Simulation summary

1. Li4GeS4 (space group Pnma), on the r2SCAN structure: G₀W₀@PBE calculated band gap Eg 4.28 eV [experiment: band gap 4.13 eV (orthorhombic)]
2. NiKCsI4 (space group P21/m): r2SCAN+U+rVV10 calculated band gap Eg 1.81 eV
3. Al2In3P4As (space group R3m): sX-LDA calculated band gap Eg 1.41 eV
4. USc2O6 (space group P-31m): HSE06 calculated band gap Eg 3.31 eV